A substitutional Ag atom in diamond cubic Si in Fd$\bar{3}$m was studied in r²SCAN with HSE06 band edges, where its ε(+/0) − E$_{v}$ equals 0.47 eV, its E$_{c}$ − ε(+/0) equals 0.68 eV, its ε(0/−) − E$_{v}$ equals 0.82 eV and its E$_{c}$ − ε(0/−) equals 0.33 eV. Measurements on Si (Fd-3m) find a defect level above the valence band of 0.34 eV (for Ag, donor), a defect level below the conduction band of 0.79 eV (for Ag, donor), a defect level above the valence band of 0.34 eV (for Ag, 300 K, acceptor) and a defect level below the conduction band of 0.54 eV (single crystal, for Ag, acceptor).
Within HSE06, Li on Hg's site in MgHgS2 in P3m1 is found to have an ε(+/−) − E$_{v}$ of 0.53 eV and an E$_{c}$ − ε(+/−) of 1.20 eV.